MgCr₃(SO₄)₆ (R3, #146)
functional: r2SCAN+U
net magnetic moment μ: 0.24 Bohr magnetons per atom

Ba2IrNi (R3m)
functional: rVV10
net magnetic moment μ: 0.10 Bohr magnetons per atom

Cu₃O₄ (Ibam, #72)
functional: r2SCAN meta-GGA
net magnetic moment μ: 0.00 Bohr magnetons per atom

Y₄MgS₇ (Cm, #8)
functional: r2SCAN+rVV10
net magnetic moment μ: 0.00 Bohr magnetons per atom

Tl₂AgBr₂Cl₂ (Pmm2, #25)
functional: r2SCAN+rVV10
net magnetic moment μ: 0.00 Bohr magnetons per atom

Tb₅O₄F₇ (Aem2, #39)
functional: r2SCAN meta-GGA
remark: 4f moments left out
net magnetic moment μ: 0.00 Bohr magnetons per atom

PbTiF₅ (C2/c, #15)
functional: r2SCAN+U
net magnetic moment μ: 0.00 Bohr magnetons per atom

Nb₁₄VMo (P4/mmm, #123)
functional: r2SCAN meta-GGA
net magnetic moment μ: 0.00 Bohr magnetons per atom

BiOF (I4̄, #82)
functional: r2SCAN meta-GGA
net magnetic moment μ: 0.00 Bohr magnetons per atom

AgRuO₄ (I4₁/a, #88)
functional: r2SCAN meta-GGA
net magnetic moment μ: 0.00 Bohr magnetons per atom

Ni6AlGe (P4/mmm)
functional: r2SCAN meta-GGA
net magnetic moment μ: 0.16 Bohr magnetons per atom

CdInVF₆ (C2, #5)
functional: r2SCAN+U
net magnetic moment μ: 0.22 Bohr magnetons per atom

MnPt₉Au₂ (P4/mmm, #123)
functional: revTPSS
net magnetic moment μ: 0.39 Bohr magnetons per atom

HfVO₄ (P2/c, #13)
functional: r2SCAN+U
net magnetic moment μ: 0.00 Bohr magnetons per atom

FeCo₅Ga₂ (I4/mmm, #139), +1% strain applied along the [100] axis
functional: r2SCAN meta-GGA
net magnetic moment μ: 1.34 Bohr magnetons per atom

Nd₂PtPdP₂ (P6̄m2, #187), at the lattice parameters of La₂PtPdP₂
functional: PBEsol+SOC
net magnetic moment μ: 1.08 Bohr magnetons per atom

Eu₂Cu(SO₄)₂(OH)₄ (P2₁/c, #14)
functional: r2SCAN+U
net magnetic moment μ: 0.62 Bohr magnetons per atom

BaYCuSe₃ (Pnma, #62)
functional: r2SCAN meta-GGA
net magnetic moment μ: 0.00 Bohr magnetons per atom

SrAg₂MnV₂O₈ (C2/c, #15)
functional: r2SCAN+U
remark: the magnetic order is undecided
net magnetic moment μ: 0.36 Bohr magnetons per atom

InUCl₅ (C2/c, #15)
functional: r2SCAN+U
net magnetic moment μ: 0.00 Bohr magnetons per atom

BiAl(BO₃)₂ (C2, #5)
functional: r2SCAN meta-GGA
net magnetic moment μ: 0.00 Bohr magnetons per atom

FeAgNi (I4mm, #107), at the lattice parameters of FeRhNi
functional: MN15-L
net magnetic moment μ: 1.22 Bohr magnetons per atom

VS (Cmcm, #63)
functional: r2SCAN meta-GGA
net magnetic moment μ: 0.00 Bohr magnetons per atom

BaCrF₆ (R3̄m, #166), ε_biax = +1% in the (0001) plane, all other strains zero
functional: DFT-LDA
net magnetic moment μ: 0.25 Bohr magnetons per atom

Sr₆As₂NS (P2₁/c, #14)
functional: r2SCAN+rVV10
net magnetic moment μ: 0.10 Bohr magnetons per atom

(NF3)2·HF (C2)
functional: r2SCAN+rVV10
net magnetic moment μ: 0.00 Bohr magnetons per atom

UPdBi₂ (P4/nmm, #129)
functional: HSE12s
net magnetic moment μ: 0.00 Bohr magnetons per atom

MgAl2Te4 (I4/m)
functional: HSE06+D3
net magnetic moment μ: 0.00 Bohr magnetons per atom

Pb₂InNpCl₈ (P2/m, #10)
functional: r2SCAN+U
net magnetic moment μ: 0.33 Bohr magnetons per atom

cubic Co₃O₄
functional: DFT (PBE)
remark: in its own antiferromagnetic order
net magnetic moment μ: 0.00 Bohr magnetons per atom

ScCoSi (Pnma, #62)
functional: r2SCAN meta-GGA
net magnetic moment μ: 0.00 Bohr magnetons per atom

Mn₄HgGaC₂ (P6̄m2, #187), ferromagnetic (112̄0) planes stacked antiferromagnetically
functional: AM05
net magnetic moment μ: 0.00 Bohr magnetons per atom